orthorhombic Cu<sub>4</sub>Dy<sub>3</sub>Ge<sub>4</sub> in Immm | r2SCAN | resistivity at room temperature with current parallel to a: 14 micro-ohm cm | 300 K resistivity in the b direction: 23 micro-ohm cm | ρ (I ∥ c) at room temperature: 34 micro-ohm cm
tetragonal tetrapalladium sulfide in P-42<sub>1</sub>c | r2SCAN | resistivity at room temperature with current parallel to a: 48 micro-ohm cm | ρ (I ∥ c) at room temperature: 100 micro-ohm cm
hexagonal hafnium in P6<sub>3</sub>/mmc | PBEsol+SOC | resistivity at room temperature with current parallel to a: 43 micro-ohm cm | ρ (I ∥ c) at room temperature: 73 micro-ohm cm [lab value: Hf (hexagonal, P63/mmc): resistivity = 32 μΩ cm (single crystal, in the basal plane, 273 K), resistivity = 32.7 μΩ cm (single crystal, along c, 273 K)]
tetragonal BaCuGeIn<sub>2</sub> in I4mm | r2SCAN | resistivity at room temperature with current parallel to a: 16 micro-ohm cm | ρ (I ∥ c) at room temperature: 63 micro-ohm cm
tetragonal In<sub>8</sub>IrLa<sub>2</sub> in P4/mmm | PBEsol+SOC | resistivity at room temperature with current parallel to a: 18 micro-ohm cm | ρ (I ∥ c) at room temperature: 52 micro-ohm cm
orthorhombic Mn<sub>3</sub>Pt<sub>5</sub> in Cmmm | PBEsol | resistivity at room temperature with current parallel to a: 12 micro-ohm cm | 300 K resistivity in the b direction: 9.1 micro-ohm cm | ρ (I ∥ c) at room temperature: 12 micro-ohm cm
rhombohedral N<sub>3</sub>Ti<sub>4</sub> in R-3m | r2SCAN | resistivity at room temperature with current parallel to a: 47 micro-ohm cm | ρ (I ∥ c) at room temperature: 32 micro-ohm cm
orthorhombic AuLa<sub>2</sub>Rh<sub>2</sub> in Cmmm | r2SCAN | resistivity at room temperature with current parallel to a: 41 micro-ohm cm | 300 K resistivity in the b direction: 60 micro-ohm cm | ρ (I ∥ c) at room temperature: 52 micro-ohm cm